Simulation summary

a B1 Mg2(10-10) slab (P-3m1) (half a layer of Mg termination above MgB) was studied in r²SCAN, where its work function equals 3.60 eV.

Within r²SCAN, a Nb3 Ni1 Se6(0001) slab (P6322) (3 Se termination above 3 Nb) is found to have a work function of 5.65 eV.